First-principles data

Compound & Method & in-plane strain for the best match to a 4H-SiC(0001) substrate without symmetry breaking [%] & Minimum matching area on 4H-SiC(0001) within 2% lattice mismatch [Å²] & ε_misfit on 4H-SiC(0001) (best simple match with symmetry retained) [%] & Lattice mismatch strain on 4H-SiC(0001) (best simple match) [%] \\
\hline
gurimite (Ba3V2O8) & r²SCAN & 6.3 & 205 & 6.3 & 6.3 \\